Computed values

Crystal  Space group  Case  Theory  Mean isomer shift against CaSnO3 or SnO2 [mm/s]
CaSn2Sb2  Cmcm, orthorhombic  Sn-119 Moessbauer spectrometry  r2SCAN+rVV10  2.93
Ca3In2Sn3  Cmcm, orthorhombic  Sn-119 Moessbauer spectrometry  r2SCAN  2.12
La2CuSnO6  P21/m  119Sn Mössbauer spectrum  r2SCAN  0.14
SrRhPdSn2  P4/nmm, tetragonal  Sn-119 Moessbauer spectrometry  r2SCAN  1.79